| compound | space group | lab value | functional | result |
|---|---|---|---|---|
| C4H14O8P2Zn | #15 | - | r2SCAN+rVV10 shifted to the HSE06 gap | refractive index at 589 nm for light polarized at 50° to a 1.55; refractive index along the b axis at 589 nm 1.55; principal refractive index at 589 nm (axis inclined 24° to c) 1.57 |
| C22H24Eu2O16 | #2 | - | r2SCAN+rVV10 shifted to the HSE06 gap | refractive index at 589 nm for light polarized at 8° to a 1.57; principal refractive index at 589 nm (axis inclined 28° to c) 1.79; refractive index at 589 nm in a direction 40° from the b axis 1.83 |
| Ag2CdSiTe4 | I-42m | - | r2SCAN+rVV10 shifted to the HSE06 gap | ordinary index n_o at 589 nm (E ⊥ c) 3.34; index of refraction for c-polarized light (589 nm) 3.59 |
| ZnVF5 | #14 | - | r2SCAN+U shifted to the HSE06 gap | index of refraction for c-polarized light (589 nm) 1.51; RI (589 nm, ⊥ bc plane) 1.57; refractive index along the b axis at 589 nm 1.58 |
| Tl2YScTe4 | #10 | - | r2SCAN+rVV10 shifted to the HSE06 gap | refractive index along the b axis at 589 nm 3.74; RI (589 nm, ⊥ bc plane) 3.75; index of refraction for c-polarized light (589 nm) 3.83 |
| Rb3SiF7 | #127 | - | r2SCAN shifted to the HSE06 gap | ordinary index n_o at 589 nm (E ⊥ c) 1.42; index of refraction for c-polarized light (589 nm) 1.43 |
| magnesium telluride (MgTe) | #59 | - | r2SCAN+rVV10 shifted to the HSE06 gap | RI at 589 nm (along a) 2.37; refractive index along the b axis at 589 nm 2.42; index of refraction for c-polarized light (589 nm) 2.35 |
| C4H4FN3O | P21/c | - | r2SCAN+rVV10 shifted to the HSE06 gap | refractive index at 589 nm for light polarized at 37° to a 1.47; refractive index along the b axis at 589 nm 1.96; principal refractive index at 589 nm (axis inclined 51° to c) 1.98 |
| NaICl2 | #166 | - | r2SCAN+rVV10 shifted to the HSE06 gap | ordinary index n_o at 589 nm (E ⊥ c) 1.63; index of refraction for c-polarized light (589 nm) 2.46 |
| Ca3IrO6 | P21/c | - | r2SCAN shifted to the HSE06 gap | refractive index at 589 nm for light polarized at 48° to a 2.64; principal refractive index at 589 nm (axis inclined 31° to c) 2.74; refractive index at 589 nm in a direction 34° from the b axis 2.92 |
| C23H18Ag2N12 | P1 | - | r2SCAN+rVV10 shifted to the HSE06 gap | principal refractive index at 589 nm (axis inclined 28° to c) 1.64; refractive index at 589 nm for light polarized at 17° to a 1.77; refractive index at 589 nm in a direction 21° from the b axis 1.96 |
| Ca2TiTaO6 | #11 | - | r2SCAN+U shifted to the HSE06 gap | refractive index along the b axis at 589 nm 2.22; refractive index at 589 nm for light polarized at 42° to a 2.26; principal refractive index at 589 nm (axis inclined 42° to c) 2.48 |
| BaMoO3(SeO3) | P21/c | - | r2SCAN shifted to the HSE06 gap | index of refraction at 589 nm approximately perpendicular to the bc-plane 1.93; refractive index along the b axis at 589 nm 2.14; principal refractive index at 589 nm (axis inclined 5° to c) 2.14 |
| S4Br2O15 | P1 | - | r2SCAN+rVV10 shifted to the HSE06 gap | refractive index at 589 nm for light polarized at 48° to a 1.68; refractive index at 589 nm in a direction 13° from the b axis 1.91; principal refractive index at 589 nm (axis inclined 34° to c) 2.08 |
| Pb8O3(B2O5)(BO3)2 | #41 | - | r2SCAN shifted to the HSE06 gap | RI at 589 nm (along a) 2.15; refractive index along the b axis at 589 nm 2.19; index of refraction for c-polarized light (589 nm) 2.19 |
| KNaPb2Br6 | #146 | - | r2SCAN+rVV10 shifted to the HSE06 gap | ordinary index n_o at 589 nm (E ⊥ c) 2.10; index of refraction for c-polarized light (589 nm) 2.09 |
| Fr3PtO4 | #139 | - | r2SCAN shifted to the HSE06 gap | ordinary index n_o at 589 nm (E ⊥ c) 2.84; index of refraction for c-polarized light (589 nm) 2.16 |
| C10H12N2O5S | #4 | - | r2SCAN+rVV10 shifted to the HSE06 gap | refractive index at 589 nm for light polarized at 42° to a 1.65; refractive index along the b axis at 589 nm 1.72; principal refractive index at 589 nm (axis inclined 39° to c) 1.79 |
| C15H16N2O5S | #2 | - | r2SCAN+rVV10 shifted to the HSE06 gap | refractive index at 589 nm for light polarized at 46° to a 1.65; principal refractive index at 589 nm (axis inclined 35° to c) 1.77; refractive index at 589 nm in a direction 22° from the b axis 1.87 |
| BaTiO3 | C2221 | BaTiO3 (tetragonal, P4mm): refractive index = 2.412 (single crystal, in the basal plane, 293 K, undoped), refractive index = 2.365 (at 546 nm, along c, 298 K) | r2SCAN shifted to the HSE06 gap | RI at 589 nm (along a) 2.22; refractive index along the b axis at 589 nm 2.26; index of refraction for c-polarized light (589 nm) 2.30 |
| Gd2VO4(PO4) | #119 | - | r2SCAN shifted to the HSE06 gap | ordinary index n_o at 589 nm (E ⊥ c) 1.90; index of refraction for c-polarized light (589 nm) 2.04 |
| Tl3Pr2PmS6 | #12 | - | r2SCAN+rVV10 shifted to the HSE06 gap | RI at 589 nm (along a) 2.76; refractive index along the b axis at 589 nm 2.76; refractive index at 589 nm normal to the ab plane 2.79 |